formula & symmetry & case & theory & result \\
\hline
SnSSe & P2/m & I_{Se}, substitution level 1/8 & PET-OMat-S+D3(BJ) (machine-learned potential) & substitutional energy -0.17 eV \\
cubic RbPbF3 & - & - & r2SCAN+rVV10 & volumetric mass density 5.35 g/cm^3; energy above the convex hull of competing phases 86 meV per atom; cohesion energy 3.97 eV atom⁻¹ \\